With hybrid DFT (HSE06), we obtain for Ag2ZnSiO4 in Pc, no. 7 (+3% biaxial strain in the (001) plane, other dimensions held) a theoretical VBM–CBM gap of 2.22 eV. With hybrid DFT (HSE06), we obtain for ordered CaZr0.5Ti0.5N2 in P2/m, no. 10 a theoretical VBM–CBM gap of 1.06 eV. Calculations on CaNdNiO4 in I4mm with DFT (r2SCAN) yield a formation energy of -2.64 eV atom⁻¹. With DFT (r2SCAN), we obtain for SrZr4(AsO4)6 in R-3, no. 148 a conduction-band effective mass of 3.70 m0. With DFT (r2SCAN), we obtain for nadorite (PbSbO2Cl) (at 300 K) a median group speed of heat-carrying modes in the direction of poorest heat conduction of 1.2 km/s and a median phonon scattering time for heat-carrying modes in the direction of poorest heat conduction of 11 ps. With DFT (r2SCAN), we obtain for Fe2IrSi in F-43m a shear modulus of 71 GPa. With r²SCAN with hybrid band edges, we obtain for a-Dy0.6Hf0.4O1.7 deposited on GaN (remark: a learned potential made the glass; this method failed a lab check: barrier for electrons; 4f levels left out) a conduction band offset (Dy0.6Hf0.4O1.7 relative to GaN) of 1.651 eV. Calculations on PbIrBr6 in C2/m, no. 12 with r²SCAN+rVV10 yield a Fermi-level density of states g(EF) in the presence of SOC of 0.45 per eV per atom. With DFT (r2SCAN), we obtain for Hf3O3N2 in Cmcm an average LO phonon energy of 83 meV. With DFT (r2SCAN), we obtain for TiCoIrGa in F-43m, no. 216 an unscreened Drude ħω_p of 3.14 eV, an energy of the lowest-lying plasmon of 16.31 eV, an αs (opaque sample) of 52 %, a T_lum (film thickness 10 nm) of 23 % and an average interband contribution to Im(ε) in the 800–2500 nm range of 18. With optB88-vdW, we obtain for Ca3Zn9InGa2 in Fmm2, no. 42 an average DOS within approximately ±0.4 eV of the Fermi level of 0.405 states/eV per atom. With DFT (r2SCAN), we obtain for LaRhPdSb2 in P4/nmm, no. 129 (remark: metallic, and in good metals electrons carry most of the heat) a glass limit of κ_lat of 0.57 W m⁻¹ K⁻¹. Calculations on BaSr2F7 in C2/m, no. 12 with r²SCAN shifted to the HSE06 gap yield a theoretical absorption onset relative to the band gap of 0.06 eV, a direct absorption onset at α = 10 μm⁻¹ of 2.84 eV, an α_direct at λ = 589 nm of 0.00 per μm and an ideal solar cell efficiency for a 0.5 μm thick absorber with direct absorption only of 6.6 %. With r²SCAN+rVV10, we obtain for glassy Hf0.39Zr0.36La0.25O1.71N0.11 (remark: a learned potential made the glass) a harmonic specific heat at 500 K of 0.384 kJ/(kg K) and a harmonic specific heat at 600 K of 0.395 kJ/(kg K). Calculations on Ti8N7 in P4332, no. 212 with DFT (r2SCAN) yield a shear modulus of 170 GPa and a Young's modulus of 416 GPa. With hybrid DFT (HSE06), we obtain for a pair made of carbon replacing nitrogen and carbon replacing nitrogen (CN–CN) in wurtzite gallium nitride a pairing energy (energy cost of separating the pair) for EF = Ev + Eg/2 of -0.38 eV, a pairing energy (energy cost of separating the pair) for n-type limit, EF = Ec of -0.47 eV and a pairing energy (energy cost of separating the pair) for neutral pair from neutral constituents of 0.45 eV. Calculations on CoFeF4 in P21/c, no. 14 with r²SCAN+U yield an average on-site force constant of Co of 208 N/m, an average on-site force constant of Fe of 192 N/m and an average on-site force constant of F of 111 N/m. With DFT (r2SCAN), we obtain for La3Ni8Rh in R-3m, no. 166 a magnetic moment at the Rh site of 0.04 Bohr magnetons. With r²SCAN+rVV10, we obtain for a Zn(0001)/CoAsS(010) stack (remark: this method failed a lab check: work of separation) an interface separation energy of 0.78 J/m². With DFT (r2SCAN), we obtain for HfTiFeIr in F-43m, no. 216 a first-neighbor distance r(Hf–Ir) of 2.72 Å and a first-neighbor distance r(Ti–Fe) of 2.72 Å. With PET-MAD-S 1.6 (machine-learned potential), we obtain for phosphorus replacing sulfur (PS) in HfTaS2Se2 in C2/m, no. 12 (1 in 12) (remark: doubtful: it includes the strain energy of another functional's geometry) an energy of substitution of 1.44 eV. With DFT-PBEsol, we obtain for Ca5CoO6 in C2/m a largest on-site spin moment of 2.546 Bohr magnetons. With hybrid DFT (HSE06), we obtain for monocalcium aluminate in P21, no. 4 a theoretical minimum direct band gap of 6.12 eV. Calculations on CuNb3O8 in P21/c, no. 14 with r²SCAN + spin-orbit coupling (remark: The undoped crystal's own electrons and holes change the coefficient by 10 μV/K or more up to 10¹⁹ per cm³ at 600 K and up to 10²⁰ at 900 K, and the second set's often at heavier doping and lower temperature too. Those values, of which some even have their sign reversed, hang on the gap, and on giving electrons and holes the same relaxation time. r2SCAN usually makes a gap too narrow. HSE06 gives these bands a gap of 1.76 eV; The holes are so heavy that they may hop rather than move in bands, which the calculation assumes) yield a 600 K thermoelectric power (TEP) without doping of -209 μV/K and a 900 K thermoelectric power (TEP) without doping of -189 μV/K.